First-principles data

Crystal; Space group; Theory; Result
AlZr₄Sb₅; P2₁, monoclinic; r2SCAN+rVV10; volume of the unit cell (20 atoms) 462.4 Å³
GaAg₅Sr₆; Immm, orthorhombic; DFT-r2SCAN; "unit cell volume 709.2 Å³; number of formula units Z 2"
SrCu2SiS4; P3121; DFT-r2SCAN; cell volume (Z = 3) 477.8 Å³
ZrTaC2; I41/amd; DFT-r2SCAN; unit cell volume (16 atoms) 191.7 Å³
face-centered cubic tungsten; -; PW91; unit cell volume (4 atoms) 66.02 Å³
ScCsCl₃; Pm3̄m, cubic; SCAN; "cell volume 134.8 Å³; number of formula units Z 1"
platinum dialuminide; I4/mmm, tetragonal; DFT (LDA); cell volume V (Z = 2) 87.94 Å³
CuCr₃; Cmmm, orthorhombic; DFT-r2SCAN; unit-cell volume (Z = 2) 91.07 Å³
Sc₅RbSe₈; C2/m, monoclinic; DFT-PBEsol; "unit cell volume (Z = 2) 696.2 Å³; volume per atom 24.86 Å³"
hP6-tungsten diboride; -; DFT-PBE; "volume of the conventional unit cell (6 atoms) 57.66 Å³; volume per atom 9.610 Å³"
Sc4S3N; Pm-3m; DFT-PBEsol; "cell volume V 125.3 Å³; number of formula units Z 1; volume per atom 15.67 Å³"
Co2RhNi3Sc6; Immm; DFT-PBEsol; "volume of the conventional unit cell 363.9 Å³; number of atoms in the cell 24; volume per atom 15.16 Å³"
ScYB₄; P6/mmm, hexagonal; DFT-HSE06; "unit cell volume 65.72 Å³; number of atoms in the cell 6"
LaBaF₄; P4/mmm, tetragonal; DFT-r2SCAN; cell volume (Z = 1) 111.4 Å³
IrHfCa; P4/nmm, tetragonal; PET-OMat-S (machine-learned potential); unit cell volume (6 atoms) 148.1 Å³
LiCrSiO4; Imma; r2SCAN+U; "conventional cell volume 248.1 Å³; number of formula units Z 4"
Pt4CoCuAl6; I4/mmm; DFT-PBEsol; "unit cell volume 326.3 Å³; number of formula units Z 2"
Ti₄Pb₄SrBa₇O₂₄; R3̄m, rhombohedral; DFT-r2SCAN; "unit cell volume (hexagonal axes) 1686 Å³; number of formula units Z 3; volume per atom 14.05 Å³"
face-centered cubic gold; -; DFT-PBEsol; unit cell volume (4 atoms) 67.89 Å³
ScHf13As14; P63; DFT-r2SCAN; "cell volume 1109 Å³; number of formula units Z 2"
CoCu₂S₃; Pmmn, orthorhombic; DFT-r2SCAN; "unit-cell volume 214.5 Å³; number of atoms in the cell 12; volume per atom 17.88 Å³"
CuAlS2; P3m1; SevenNet-0 (machine-learned potential); volume of the unit cell (Z = 1) 75.69 Å³
TaAl₂AsO₈; Cmmm, orthorhombic; HISS; unit cell volume (24 atoms) 226.5 Å³
GaRu₃Sc₄; R3̄m, rhombohedral; DFT-r2SCAN; "volume of the conventional unit cell (hexagonal axes, Z = 3) 402.6 Å³; volume per atom 16.77 Å³"
Al₂LiRbSe₄; Cc, monoclinic; HSEsol; "volume of the unit cell 854.7 Å³; number of formula units Z 4"
monoclinic CuO; C2/c; DFT-PBE; "cell volume 89.60 Å³; number of atoms in the cell 8; volume per atom 11.20 Å³"
GaZnNb; P6₃/mmc, hexagonal; DFT-r2SCAN; unit-cell volume (Z = 2) 92.97 Å³
Pd₂YSi; P6₃/mmc, hexagonal; PET-MAD-S 1.6 (machine-learned potential); "volume of the conventional unit cell 143.7 Å³; number of formula units Z 2; volume per atom 17.97 Å³"
Sn₄P₅N₃; R3, rhombohedral; DFT-PBEsol; unit cell volume (hexagonal axes, Z = 3) 604.6 Å³
Ga₃InP₃As; R3m, rhombohedral; DFT-r2SCAN; cell volume V (hexagonal axes, 24 atoms) 533.2 Å³
Al₂LuMg₃N₃O₃; C2/m, monoclinic; r2SCAN+D3(BJ); "unit cell volume (Z = 2) 232.9 Å³; volume per atom 9.705 Å³"
Ni3In2SbO8; R-3m; DFT-r2SCAN; unit-cell volume (hexagonal axes, Z = 3) 503.2 Å³